Calculated properties

| formula | symmetry | theory | result |
|---|---|---|---|
| ordered AgTe$_{0.2}$Se$_{0.8}$ | P$\bar{1}$ | r2SCAN | average Bader volume per Ag atom 21.0 Å3; average Bader volume per Te atom 25.1 Å3; average Bader volume per Se atom 26.8 Å3 |
| ordered Mg$_{0.2}$Hg$_{0.8}$Te | I$\bar{4}$m2 | r2SCAN+rVV10 | average Bader volume per Mg atom 7.7 Å3; average Bader volume per Hg atom 29.9 Å3; average Bader volume per Te atom 43.4 Å3 |
| BaLaCuTe3 | P21/m | r2SCAN+rVV10 | average Bader volume per Ba atom 28.6 Å3; average Bader volume per La atom 23.3 Å3; average Bader volume per Cu atom 16.4 Å3; average Bader volume per Te atom 45.3 Å3 |
| ZnPdCa$_{4}$ | P4/mmm | r2SCAN | average Bader volume per Ca atom 19.3 Å3; average Bader volume per Pd atom 42.8 Å3; average Bader volume per Zn atom 55.2 Å3 |
| Bi$_{4}$Au$_{3}$Pr$_{3}$ | I$\bar{4}$3d | r2SCAN+rVV10 | average Bader volume per Pr atom 21.7 Å3; average Bader volume per Au atom 26.0 Å3; average Bader volume per Bi atom 31.7 Å3 |
| PdSrGe | P2$_{1}$/c | r2SCAN | average Bader volume per Sr atom 19.9 Å3; average Bader volume per Pd atom 25.5 Å3; average Bader volume per Ge atom 25.3 Å3 |
| Cs3RuOF5 | I4mm | r2SCAN | average Bader volume per Cs atom 35.6 Å3; average Bader volume per Ru atom 11.1 Å3; average Bader volume per O atom 17.4 Å3; average Bader volume per F atom 16.1 Å3 |
| Rh$_{5}$Ca$_{2}$B$_{4}$ | Fmmm | r2SCAN | average Bader volume per Ca atom 12.8 Å3; average Bader volume per Rh atom 17.5 Å3; average Bader volume per B atom 9.1 Å3 |
| Pd$_{2}$RbS$_{3}$ | R$\bar{3}$m | r2SCAN | average Bader volume per Rb atom 28.9 Å3; average Bader volume per Pd atom 17.5 Å3; average Bader volume per S atom 26.5 Å3 |
| Ca$_{2}$Sr | Immm | r2SCAN | average Bader volume per Sr atom 35.0 Å3; average Bader volume per Ca atom 53.3 Å3 |
| RhMnCs$_{2}$H$_{6}$ | P$\bar{3}$m1 | r2SCAN | average Bader volume per Cs atom 41.2 Å3; average Bader volume per Mn atom 15.3 Å3; average Bader volume per Rh atom 18.2 Å3; average Bader volume per H atom 11.0 Å3 |
| Co$_{8}$Mn$_{4}$GeSi$_{3}$ | R$\bar{3}$m | r2SCAN | average Bader volume per Mn atom 9.6 Å3; average Bader volume per Co atom 11.3 Å3; average Bader volume per Ge atom 13.0 Å3; average Bader volume per Si atom 11.7 Å3 |